[r2SCAN meta-GGA] Ca3GaN (Pm-3m): unit cell volume (Z = 1) = 114.1 Å³
[DFT-LDA] MgCd2HgTe4 (P3m1): unit cell volume = 261.2 Å³, number of atoms in the cell = 8, volume per atom = 32.65 Å³
[MACE-MPA-0 (machine-learned potential)] Cu₃SbTe₄ (Fmm2): unit cell volume = 922.5 Å³, number of atoms in the cell = 32
[SevenNet-l3i5 (machine-learned potential)] Al₃GaAs₄ (Cm): unit cell volume = 378.4 Å³, number of atoms in the cell = 16, volume per atom = 23.65 Å³
[DFT (PBEsol)] RuCa₂H₆ (Fm3̄m): unit cell volume (36 atoms) = 361.2 Å³
[DFT (PBE)] Fe₂VB₂ (Pmmn): unit cell volume (Z = 4) = 186.8 Å³
[r2SCAN+rVV10] InAsSe₃ (Pnma): unit cell volume (20 atoms) = 522.8 Å³
[DFT (PBEsol)] HfMnIrRh (F-43m): unit cell volume (Z = 4) = 244.8 Å³
[r2SCAN+rVV10] Ru₃V₂Mg (P3̄m1): unit cell volume (6 atoms) = 80.94 Å³
[SevenNet-0 (machine-learned potential)] YSiGeTaO8 (I-4m2): unit cell volume (24 atoms) = 284.1 Å³
[r2SCAN+SOC] AgSn4 (Ccce): unit cell volume (20 atoms) = 514.2 Å³
[vdW-DF3-opt1] C₅Cl₂BrI₂N (P2₁/c): unit cell volume (44 atoms) = 927.7 Å³
[HSE06 hybrid DFT] YBaNO (Pca2₁): unit cell volume = 334.4 Å³, number of formula units Z = 4
[r2SCAN+rVV10] Nb₂LiSe₄ (R3̄m): unit cell volume (hexagonal axes, 21 atoms) = 418.3 Å³, volume per atom = 19.92 Å³
[r2SCAN+rVV10] SrLiSb (Pnma): unit cell volume = 325.7 Å³, number of formula units Z = 4
[DFT (PBEsol)] MoW₅N₆ (P6̄2m): unit cell volume = 120.4 Å³, number of formula units Z = 1, volume per atom = 10.04 Å³
[r2SCAN meta-GGA] MgCaBa₂ (P4/mmm): unit cell volume = 193.4 Å³, number of formula units Z = 1
[SevenNet-0 (machine-learned potential)] NbAg₃Se₂Te₂ (Cmm2): unit cell volume (Z = 2) = 513.8 Å³
[r2SCAN+U] CoBrCl (Pna2₁): unit cell volume (12 atoms) = 343.4 Å³
[PET-OMat-S+D3(BJ) (machine-learned potential)] Hf₂CaBaO₆ (Pmm2): unit cell volume = 141.6 Å³, number of formula units Z = 1
[DFT (PBEsol)] PN₂H (P2₁2₁2₁): unit cell volume (Z = 4) = 154.2 Å³
[r2SCAN+rVV10] C5H4AgN2O6Re (P21/c): unit cell volume = 926.4 Å³, number of formula units Z = 4
[r2SCAN meta-GGA] PbSe₂ (I4/mcm): unit cell volume = 327.4 Å³, number of atoms in the cell = 12
[PET-OMAD-S (machine-learned potential)] Mg4SiGe (R-3m): unit cell volume (hexagonal axes) = 382.3 Å³, number of formula units Z = 3, volume per atom = 21.24 Å³